Calculated properties

Rb2HgUCl6 (space group No. 11); r2SCAN+rVV10; average volume per atom: 33.9 Å³ per atom
CaNd3Te4 (space group No. 221); r2SCAN meta-GGA; average volume per atom: 32.2 Å³ per atom
AuPd3 (space group No. 65), under 1.5 GPa; optB88-vdW; average volume per atom: 15.9 Å³ per atom
Sc3Pd2Ni (space group No. 164); r2SCAN meta-GGA; average volume per atom: 17.2 Å³ per atom
YMgFe (space group No. 12); r2SCAN meta-GGA; average volume per atom: 22.4 Å³ per atom
Mn2CoSi3 (space group Cmmm); DFT (PBEsol); average volume per atom: 13.0 Å³ per atom
Sn3GeTe4 (space group No. 139); r2SCAN+rVV10; average volume per atom: 29.5 Å³ per atom
Y2MgS3 (space group I4/mmm); r2SCAN meta-GGA; average volume per atom: 20.2 Å³ per atom
Nb2TaMoSe8 (space group Pmm2); rev-vdW-DF2; average volume per atom: 21.7 Å³ per atom
Ba2RhPtBi4 (space group Amm2); r2SCAN+rVV10; average volume per atom: 30.0 Å³ per atom
MgAsP (space group No. 33); PET-OMAD-S (machine-learned potential); average volume per atom: 25.0 Å³ per atom
ZnSb2O(PO4)2 (space group P212121); r2SCAN meta-GGA; average volume per atom: 14.7 Å³ per atom
InB6N4As3 (space group No. 44), (010)-plane biaxial strain: -1.6%; DFT (PBEsol); average volume per atom: 9.9 Å³ per atom
SrPbMnCl6 (space group No. 163); r2SCAN+U+rVV10; average volume per atom: 28.2 Å³ per atom
PtPd2 (space group No. 164), (0001)-plane biaxial strain: +1%; SCAN; average volume per atom: 14.9 Å³ per atom
Sr7W4O19 (space group C2/m); r2SCANh; average volume per atom: 13.2 Å³ per atom
Rh2AgZn3 (space group Cmmm); BEEF-vdW; average volume per atom: 14.7 Å³ per atom
Sc2LiAgSe4 (space group Ima2); DFT (PBEsol); average volume per atom: 20.7 Å³ per atom
CaBi2Sb (space group No. 123); r2SCAN+rVV10; average volume per atom: 29.2 Å³ per atom
Ti3Ga2 (space group No. 127); DFT-LDA; average volume per atom: 15.4 Å³ per atom
Zr6Ta2O17 (space group No. 46); r2SCAN meta-GGA; average volume per atom: 10.9 Å³ per atom
Sr2CoZnO2S2 (space group No. 156); HSE06 hybrid DFT; average volume per atom: 19.2 Å³ per atom
WTa4C5 (space group No. 160); r2SCAN meta-GGA; average volume per atom: 13.3 Å³ per atom
TlEuCl3 (space group Cmcm); r2SCAN+rVV10; average volume per atom: 29.6 Å³ per atom
BaLaSb (space group No. 139); r2SCAN+rVV10; average volume per atom: 37.9 Å³ per atom
CoPdNi2 (space group No. 160), (0001)-plane biaxial strain: -1.2%; DFT (PBEsol); average volume per atom: 11.5 Å³ per atom
LaNi2SnP (space group No. 129); r2SCAN meta-GGA; average volume per atom: 18.1 Å³ per atom
NiZn2Si2 (space group No. 12); r2SCAN meta-GGA; average volume per atom: 14.0 Å³ per atom
Bi2I (space group No. 63); r2SCAN+rVV10; average volume per atom: 38.7 Å³ per atom
Y3NiZn3 (space group No. 44); r2SCAN meta-GGA; average volume per atom: 21.4 Å³ per atom
Ti5Au (space group Cmmm); r2SCAN meta-GGA; average volume per atom: 17.1 Å³ per atom
DyIr3B2 (space group No. 191); r2SCAN meta-GGA; average volume per atom: 13.3 Å³ per atom